Computed values

| crystal | symmetry | theory | remark | result |
|---|---|---|---|---|
| glassy Ge–Sb–Se (10 at.% Ge, 24 at.% Sb and 66 at.% Se) | - | r2SCAN+rVV10 | a learned potential made the glass; this method failed its lab check; its conductivities tend to be low | Allen–Feldman κ at 600 K 0.149 W/m·K |
| SrAu4Sn6 | I-42m | r²SCAN | - | density of electronic states at ε$_F$ 0.28 per eV per atom |